Simulation summary

Task: estimate the HSE03 result for K2MgMnF6 (C2/m) (remark: another spin order may be lower).
Answer: magnetic moment 5.0 μB per formula unit

Task: estimate the r²SCAN result for Cs₇(CN)Cl₆ (P1, no. 1).
Answer: magnetic moment 0.00 μB per formula unit

Task: estimate the r²SCAN+rVV10 result for Mg2CrBi (P-1).
Answer: magnetic moment 0.03 μB per formula unit

Task: estimate the WC result for BaCoS2O8 (C2/m) (remark: other calculations of this phase find no net moment).
Answer: magnetic moment 3.0 μB per formula unit

Q: What does r²SCAN give for ZrNbMn₂ (P4/mmm, no. 123)?
A: The magnetic moment is 0.46 μB per formula unit.

Task: estimate the r²SCAN result for CsTi4Ge2Si2Te4 (C222).
Answer: magnetic moment 0.00 μB per formula unit

Task: estimate the r²SCAN result for ThMn₇Pt₂₄ (Amm2, no. 38) (remark: the magnetic order is undecided).
Answer: magnetic moment 23.35 μB per formula unit

Q: What does r²SCAN give for rhenium ditelluride (ReTe₂) (P-3m1, no. 164) (remark: another spin order may be lower)?
A: The magnetic moment is 1.45 μB per formula unit.

Task: estimate the r²SCAN result for LiSrGdS₃ (C2/m, no. 12).
Answer: magnetic moment 0.00 μB per formula unit

Q: What does r²SCAN+rVV10 give for cristobalite-type boron orthophosphate?
A: The magnetic moment is 0.00 μB per formula unit.

Q: What does r²SCAN give for W₄SnB₂ (I4/mcm, no. 140)?
A: The magnetic moment is 0.00 μB per formula unit.

Task: estimate the HSE06 result for LaBN₂ (P-1, no. 2).
Answer: magnetic moment 0.00 μB per formula unit